Within r2SCAN+rVV10 with HSE06 band edges, a gallium monovacancy in chalcopyrite copper gallium ditelluride (growth conditions most conducive to defect formation) (remark: further charges may be stable) is found to have a formation energy at the VBM for charge state 0 of 1.83 eV, a formation energy at the VBM for charge state -1 of 1.85 eV, a formation energy at the VBM for charge state -2 of 2.16 eV and a formation energy at the VBM for charge state -3 of 2.79 eV. Ge on Si's site in Hg2GeSiAs4 (I-4) (in the growth that favours it most) was studied in r2SCAN+rVV10 with HSE06 band edges, where its formation energy at the VBM for charge state 0 equals 0.07 eV.